Simulation summary

LDA predicts that BaBeSi (No. 62) has a lowest optical phonon at the zone centre (negative if imaginary) of 52.61 cm⁻¹.

r²SCAN with HSE06 band edges predicts that a film of Zr3Cu4Si2 on Ge(100) (remark: this method failed its lab check) has an electron barrier of 0.62 eV and a hole barrier of 0.03 eV.

r2SCAN predicts that SnGe5Si2 (Amm2) has a lowest optical phonon at the zone centre (negative if imaginary) of 52.35 cm⁻¹.

r²SCAN+rVV10 predicts that OsCl2F2 (Cmmm) has an energy of formation of -1.3 eV per atom.